Computed values

With mBEEF, we obtain for Ti3GaB (Pm-3m, cubic) a computed bandgap energy of 0.00 eV.

Calculations on Zn2TeS (P-4m2) with r²SCAN yield a computed bandgap energy of 1.42 eV. In the lab, ZnS0.5Te0.5 (alloy) shows a band gap of 2.36 eV.

With GW (G₀W₀@r2SCAN), we obtain for CaSnF6 (R-3, rhombohedral) a computed bandgap energy of 10.91 eV.

Calculations on Ga2AsBi (I-42d, tetragonal) (at 3 GPa) with HSE06 yield a computed bandgap energy of 0.27 eV.

With r²SCAN, we obtain for monoclinic SiP2O7 a computed bandgap energy of 7.01 eV.

With HSE06, we obtain for BiFe2PaO8 (I-4m2) a computed bandgap energy of 0.37 eV.

With PBEsol, we obtain for NbW2B6 (R-3m, rhombohedral) a computed bandgap energy of 0.00 eV.

Calculations on InAl2P3 (Cc, monoclinic) with HSE06 yield a computed bandgap energy of 2.32 eV.

With HSE06, we obtain for Ca2HfNbSb4 (P2/m) a computed bandgap energy of 0.00 eV.

Calculations on Al4AsSbBi2 (P2/m, monoclinic) with TM yield a computed bandgap energy of 0.00 eV.

With LC-ωPBE, we obtain for Zn3ZrTi2N6 (P31m, trigonal) a computed bandgap energy of 7.32 eV.

With HSE06, we obtain for Ba2GaHP4O14 (P-1, triclinic) a computed bandgap energy of 7.31 eV.

Calculations on ScInN2 (P3m1, trigonal) (-4.5% [1-100] uniaxial strain, lateral dimensions fixed) with WC yield a computed bandgap energy of 1.37 eV.

With r2SCAN+rVV10, we obtain for La5Te6 (C2/m) a computed bandgap energy of 0.00 eV.

Calculations on Co4NiPtGa6 (I4/mmm) (at 5 GPa) with HISS yield a computed bandgap energy of 0.00 eV.

Calculations on CaMnOS (Pnma, orthorhombic) with HSE06 yield a computed bandgap energy of 3.72 eV.